Q: What does r²SCAN give for intermetallic Mn2NiZn [#225]?
A: The stabilisation energy of spiral magnetic order with respect to the lowest-energy collinear order is 0.0 meV per magnetic atom, the magnitude of the spin-spiral wave vector q is 0 ° per nm, the spin-spiral turn angle between the closest neighbors that turn, measured from collinear alignment is 0.00 ° and the fraction of the spin-twist energy cost canceled by competing exchange interactions is 40 %.

Q: What does r²SCAN+U give for the zinc cobalt oxide ZnCoO2 [#156]?
A: The stabilisation energy of spiral magnetic order with respect to the lowest-energy collinear order is 2.2 meV per magnetic atom, the spin-spiral period is 5 angstrom and the magnitude of the spin-spiral wave vector q is 740 ° per nm.